Computed values

Task: estimate the r²SCAN result for PdSn₂ in I4/mcm, no. 140.
Answer: density of electronic states g(E) within roughly 0.2 eV on either side of the Fermi level 0.390 states/eV per atom

Q: What does r²SCAN give for CaCr₄C₄ in I4/m, no. 87?
A: The average Ca Bader charge is 1.40 e, the average Cr Bader charge is 1.18 e and the average C Bader charge is -1.53 e.

Q: What does HSE give for a Br substitutional on S in AuAsS in Pca2₁, no. 29 (remark: further charges may be stable)?
A: The (1-/1+) transition level above the valence band is 0.62 eV and the (1-/1+) transition level below the conduction band is 0.22 eV.

Q: What does HSE give for PbBi2RuO8 in P2/m?
A: The computed E_gap with SO coupling is 0.00 eV.

Q: What does GW (G₀W₀@HSE06) give for Na2Se5 in C2/m?
A: The computed energy band gap is 1.5 eV.

Task: estimate the r²SCAN result for AuZn₆Ga₂ in Immm, no. 71.
Answer: intraband plasma frequency 7.12 eV, Fermi velocity vF (rms) 10.5 ×10⁵ m/s, resistivity–mean free path product (ρλ) 11.0 ×10⁻¹⁶ Ω m², ωp,min 6.80 eV, plasma frequency along the direction where it is highest 7.40 eV and product of bulk resistivity and mean free path (ρ0λ) along the optimal axis 10.1 ×10⁻¹⁶ Ω m²

Task: estimate the r²SCAN+rVV10 result for P63/mmc Tb(10-10) on Ia-3 Pr2O3(100) (remark: this method failed a lab check: work of separation).
Answer: interface separation energy 2.43 J/m²

Q: What does mBEEF give for GaIn₄N₅ in Imm2, no. 44?
A: The average volume per atom is 15 Å³/atom.